{"formula": "Al2InP2As", "sg": "I-4m2", "case": "-3.6% [110] uniaxial strain, lateral dimensions fixed", "xc": "GFN1-xTB (tight binding)", "E_strained − E_unstrained [meV atom⁻¹]": 9.581, "stress along the uniaxial loading direction (positive for tension) [GPa]": -3.801}
{"formula": "Na2LiRhH6", "sg": "P-3m1", "case": "-0.8% biaxial strain in the (0001) plane", "xc": "DFT-r2SCAN", "E_strained − E_unstrained [meV atom⁻¹]": 0.305, "avg. in-plane stress (+ = tension) [GPa]": -0.523}
{"formula": "ordered Mg0.25Hg0.75S", "sg": "R3m", "case": "(0001) in-plane biaxial strain of +2.4%, no out-of-plane cell relaxation", "xc": "BLYP+D3(BJ)", "E_strained − E_unstrained [meV atom⁻¹]": 11.14, "avg. in-plane stress (+ = tension) [GPa]": 2.733}
{"formula": "Cu2SrGeS4", "sg": "P3221", "case": "+3% uniaxial strain parallel to [11-20]", "xc": "SevenNet-l3i5 (machine-learned potential)", "E_strained − E_unstrained [meV atom⁻¹]": 3.525, "stress along the uniaxial loading direction (positive for tension) [GPa]": 1.784}
{"formula": "Li6TaBiO8", "sg": "Fmm2", "case": "-2% uniaxial strain along [010]", "xc": "DFT-r2SCAN", "E_strained − E_unstrained [meV atom⁻¹]": 1.853, "stress along the uniaxial loading direction (positive for tension) [GPa]": -3.092}
{"formula": "Ru5Ni", "sg": "P-6m2", "case": "+1.2% uniaxial strain along [1-100]", "xc": "PET-OMat-S (machine-learned potential)", "E_strained − E_unstrained [meV atom⁻¹]": 2.387, "stress along the uniaxial loading direction (positive for tension) [GPa]": 4.743}
{"formula": "AlSb (aluminium antimonide)", "sg": "P63/mmc", "case": "+1% biaxial strain parallel to (0001)", "xc": "DFT-HSE06", "remark": "doubtful", "E_strained − E_unstrained [meV atom⁻¹]": 1.913}
{"formula": "corundum-type Ta2Mg4O9", "sg": "P-3c1", "case": "+2% biaxial strain parallel to (11-20)", "xc": "SevenNet-l3i5 (machine-learned potential)", "E_strained − E_unstrained [meV atom⁻¹]": 6.977, "avg. in-plane stress (+ = tension) [GPa]": 4.914}
{"formula": "Al6GaNAs6", "sg": "Cm", "case": "+2.4% uniaxial strain parallel to [100]", "xc": "GFN1-xTB (tight binding)", "E_strained − E_unstrained [meV atom⁻¹]": 1.817, "stress along the uniaxial loading direction (positive for tension) [GPa]": 1.257}
{"formula": "Ni4AuPdRh2Ge4", "sg": "I4mm", "case": "+0.8% biaxial strain parallel to (001)", "xc": "PET-OMAD-S (machine-learned potential)", "E_strained − E_unstrained [meV atom⁻¹]": 1.354, "avg. in-plane stress (+ = tension) [GPa]": 2.044}
{"formula": "TlScLi2S2Se2", "sg": "P1", "case": "-0.75% uniaxial strain parallel to [010]", "xc": "DFT-r2SCAN", "E_strained − E_unstrained [meV atom⁻¹]": 0.084, "stress along the uniaxial loading direction (positive for tension) [GPa]": -0.148}
{"formula": "Y4CNS2", "sg": "P2/m", "case": "+0.8% biaxial strain parallel to (001)", "xc": "PET-MAD-S 1.6 (machine-learned potential)", "E_strained − E_unstrained [meV atom⁻¹]": 1.621, "avg. in-plane stress (+ = tension) [GPa]": 1.746}
{"formula": "HSbS2", "sg": "C2/m", "case": "(010) in-plane biaxial strain of +2.4%, no out-of-plane cell relaxation", "xc": "r2SCAN+D3(BJ)", "E_strained − E_unstrained [meV atom⁻¹]": 2.862, "avg. in-plane stress (+ = tension) [GPa]": 0.823}
{"formula": "ordered Hg0.4Zn0.6S0.4Te0.6", "sg": "R3m", "case": "applied [1-100]–[11-20] shear of +3%", "xc": "DFT-HSE06", "E_strained − E_unstrained [meV atom⁻¹]": 1.901, "τ_shear [GPa]": 0.707}
{"formula": "ordered Si0.5Ge0.4Sn0.1", "sg": "Imm2", "case": "-2.4% uniaxial strain parallel to [001]", "xc": "GFN1-xTB (tight binding)", "E_strained − E_unstrained [meV atom⁻¹]": 2.957, "stress along the uniaxial loading direction (positive for tension) [GPa]": -1.595}
{"formula": "RbLiMoO4", "sg": "P31c", "case": "+1% biaxial strain in the (0001) plane", "xc": "DFT-PBEsol", "E_strained − E_unstrained [meV atom⁻¹]": 0.236, "avg. in-plane stress (+ = tension) [GPa]": 0.432}